W$_{5}$Mo in P4/mmm, No. 123 by DFT-PBEsol => resistivity from phonons at 300 K (in the basal plane) 5.479 μΩ cm, resistivity from phonons at 300 K (along c) 5.553 μΩ cm, electron-phonon coupling constant λ 0.296, electrons' mean free path at 300 K 15.79 nm
Sr2ZnTe3 in Pnma by r2SCAN+rVV10 shifted to the HSE06 gap => refractive index at 589 nm (along a) 2.84, refractive index at 589 nm (along b) 2.82, refractive index at 589 nm (along c) 2.84
GaTi4N2S in P-6m2 by DFT (r2SCAN) => electrons per atom (filled shells, N 2p) 4.1, band centre from the Fermi level (filled shells, N 2p) -5.70 eV, electrons per atom (filled shells, S 3p) 4.6, band centre from the Fermi level (filled shells, S 3p) -5.67 eV
Sc$_{3}$RhIr$_{2}$Sn$_{3}$ in P$\bar{6}$2m, No. 189 by DFT (r2SCAN) => field gradient Vzz (Sn) 13.1 ×10²¹ V/m², field gradient's asymmetry (Sn) 0.28
Li7Fe5O12 in C2 by r2SCAN+U => largest spin moment within a sphere 3.96 μB
NaScTe$_{2}$ in R$\bar{3}$m, No. 166 by DFT (r2SCAN) => formation energy -1.42 eV per atom
T2-MgAl$_{2}$C$_{2}$, V$_{\mathrm{C}}$ center by r2SCAN with HSE06 band edges => unpaired electrons (charge +2) 0.00, unpaired electrons (charge +1) 1, unpaired electrons (charge 0) 2, unpaired electrons (charge -1) 1, unpaired electrons (charge -2) 0.00
Sc$_{6}$As$_{3}$P$_{2}$Te in C2/m, No. 12 by DFT (r2SCAN) => electrons per atom (filled shells, Sc 3d) 1.8, electrons per atom (filled shells, As 4s) 1.6, band centre from the Fermi level (filled shells, As 4s) -11.12 eV, electrons per atom (filled shells, As 4p) 4.1, band centre from the Fermi level (filled shells, As 4p) -3.00 eV, electrons per atom (filled shells, P 3p) 4.1
NbAu in Pmma, No. 51 by PET-OMat-S (machine-learned potential) => formation energy -0.12 eV per atom
RaClF in P4/nmm, No. 129 by r2SCAN+rVV10 shifted to the HSE06 gap => refractive index at long wavelengths 1.70, electronic permittivity 2.89, refractive index at 589 nm 1.72, birefringence at long wavelengths 0.011, birefringence at 589 nm 0.012, Abbe number 60
RbRa$_{2}$BiO$_{5}$ in Immm, No. 71 by DFT (r2SCAN) => electron density of states mass 0.58 m_e, effective density of conduction states at 300 K 1.1e+19 per cm³, distance to the next conduction band 2.37 eV, hole mass 3.2 m_e, hole density of states mass 5.5 m_e, effective density of valence states at 300 K 3.3e+20 per cm³
AgMnO$_{3}$ in Cmmm, No. 65 by r2SCAN+U => states at the Fermi level per eV per atom of its element (Ag 4d) 0.46, states at the Fermi level per eV per atom of its element (Mn 3d) 0.17, states at the Fermi level per eV per atom of its element (O 2p) 0.24
GdAgW2O8 in C2/m by DFT (r2SCAN) => volume 13.0 Å³ per atom
AgMgCo$_{2}$F$_{8}$ in Amm2, No. 38 by r2SCAN+U => energy above hull 43 meV/atom, density 4.57 g/cm³
TlZnInSe$_{3}$ in P2$_{1}$/m, No. 11 by r2SCAN+rVV10 => field gradient Vzz (Tl) 4.48 ×10²¹ V/m², field gradient's asymmetry (Tl) 0.53, field gradient Vzz (Zn) 0.96 ×10²¹ V/m², field gradient's asymmetry (Zn) 0.95, quadrupole coupling size (Zn) 2.84 MHz, highest NQR line (Zn) 0.756 MHz
SrIrGeSi$_{2}$ in I4mm, No. 107 by DFT (r2SCAN) => interband ε2 (0.5 eV) 62, interband ε2 (0.75 eV) 52, interband ε2 (1 eV) 39, interband ε2 (1.25 eV) 36, interband ε2 (1.5 eV) 33, interband ε2 (2 eV) 13
CaMg$_{2}$Pt in Pnma, No. 62 by DFT (r2SCAN) => volume 22.3 Å³ per atom
KGaH2 in Cmcm, holes by HSE06 with spin–orbit coupling => Seebeck coefficient at 300 K (doping 1e+18 per cm³) 640 μV/K, Seebeck coefficient at 300 K (doping 1e+19 per cm³) 442 μV/K, Seebeck coefficient at 300 K (doping 1e+20 per cm³) 243 μV/K, Seebeck coefficient at 300 K (doping 1e+21 per cm³) 39 μV/K
NaLaMgWO$_{6}$ in C2/m, No. 12 by DFT (r2SCAN) => mean electronic permittivity 4.10
Cu6Zn3As4S12 in R3, Co on Zn's site by r2SCAN with HSE06 band edges (remark: further charges may be stable) => unpaired electrons (charge 0) 3, unpaired electrons (charge -1) 2
MgNiIrSn in F$\bar{4}$3m, No. 216 by DFT (r2SCAN) => states at the Fermi level per eV per atom of its element (Ni 3d) 0.86, states at the Fermi level per eV per atom of its element (Ir 5d) 0.73, states at the Fermi level per eV per atom of its element (Sn 5s) 0.053, states at the Fermi level per eV per atom of its element (Sn 5p) 0.39
CsLiNiF$_{6}$ in P312, No. 149 by PET-OMAD-S (machine-learned potential) => lowest optical phonon at the zone centre (negative if imaginary) 51.70 cm⁻¹
Mg$_{2}$Pd$_{9}$Zn in P4/mmm, No. 123 by DFT (r2SCAN) => unscreened plasma energy of free electrons 5.21 eV, least unscreened plasma energy over polarisations 5.00 eV, plasmonic quality −ε1/ε2 at 633 nm 0.37, sunlight absorbed by an opaque piece 31 %, daylight through a 10 nm film 25 %, width of hyperbolic range 0.00 eV
Zr$_{2}$NiSb$_{2}$ in P6$_{3}$/mmc, No. 194, 121Sb Mössbauer spectrum by DFT (r2SCAN) => mean isomer shift against InSb 2.27 mm/s
Mn$_{2}$Fe$_{7}$ in P$\bar{3}$m1, No. 164 by DFT (r2SCAN) => density 7.39 g/cm³, energy above competing phases 104 meV/atom, cohesive energy 4.24 eV/atom, states at Fermi level 0.77 per eV per atom
SrBi$_{6}$O$_{4}$(PO$_{4}$)$_{4}$ in P$\bar{1}$, No. 2 by DFT (r2SCAN) => isochoric specific heat at 298 K 0.313 J/(g K)
SrNi$_{4}$Bi$_{12}$ in Im$\bar{3}$, No. 204 by r2SCAN+rVV10 => bulk modulus 70 GPa
a-In$_{2}$O$_{3}$–ZnO–HfO$_{2}$ (52.7 mol% In$_{2}$O$_{3}$, 27.5 mol% ZnO, 19.8 mol% HfO$_{2}$) by r2SCAN+rVV10 (remark: a learned potential made the glass) => density 7.134 g/cm³, Young's modulus 111.752 GPa, mean coordination of the cations 5.478, mean bond length 2.128 Å, formation energy -2.043 eV/atom
Sr$_{2}$Pd$_{3}$AuBi$_{4}$ in P$\bar{4}$m2, No. 115 by r2SCAN+rVV10 => density 9.88 g/cm³
Mg2Nb2O7 in C2/m, (021) surface, ending in O over O, from the bulk band edges by hybrid DFT (HSE06) => surface ionization energy 9.44 eV
Cd3STe2 in C2 by hybrid DFT (HSE06) => calculated band gap 0.71 eV
C$_{9}$H$_{8}$N$_{2}$O in P$\bar{1}$, No. 2 by r2SCAN+rVV10 => field gradient Vzz (O) -17.0 ×10²¹ V/m², field gradient's asymmetry (O) 0.13, quadrupole coupling size (O) 10.5 MHz, highest NQR line (O) 3.15 MHz